DFT results

Crystal, Symmetry, System, Method, Remark, Result
Pd3NiK2F12, P1, -, r²SCAN+U, -, volume per atom 16.8 Å³/atom
Ta6S, C2/c, -, DFT-r2SCAN, -, average phonon frequency of the Ta atoms 133 1/cm; average phonon frequency of the S atoms 329 1/cm
FeLaBa2O6, Fm-3m, lattice parameters set to Ba2ScFeO6 values, DFT-PBEsol, -, lowest zone-centre optic mode frequency (negative when imaginary) -86.02 1/cm
Al3GaPt2Sc2, Cm, -, DFT-r2SCAN, "metallic, and in good metals electrons carry most of the heat", Pugh's ratio B/G 1.98; longitudinal wave velocity 5.25 km/s; shear sound velocity 2.88 km/s; average elastic wave velocity v_m 3.22 km/s; characteristic Debye temperature Θ 371 K; minimum phonon thermal conductivity 0.92 W/(m·K)
ZnBeSeTe, R3m, -, DFT-PBEsol, -, calculated E_gap 1.14 eV
Bi16AlO39S7F, P1, nonmagnetic calculation, DFT-HSE06, -, ΔH_f -1.29 eV per atom
NiGe2, Fm-3m, -, DFT-r2SCAN, -, phonon energy at 50% accumulation of the 77 K electrical resistivity 12 meV
NaAg3O2, Ibam, -, DFT-HSE06, -, calculated E_gap 1.78 eV